Computed values

| formula | space group | system | functional | WF [eV] |
|---|---|---|---|---|
| monoclinic Sc2CrC2 | C2/m, monoclinic | (001)-oriented surface, 16.5 Å thick | r2SCAN meta-GGA | 3.24 |
| orthorhombic TiSCl | Pmmn, orthorhombic | (013)-oriented surface | r2SCAN+rVV10 | 5.35 |
| orthorhombic Ca4PdGa3 | Pmm2, orthorhombic | (010)-oriented surface, Ca2Ga2 termination above Ca2PdGa | r2SCAN meta-GGA | 3.16 |
| monoclinic ScTi5N3 | C2/m, monoclinic | (001)-oriented surface | DFT (PBEsol) | 3.37 |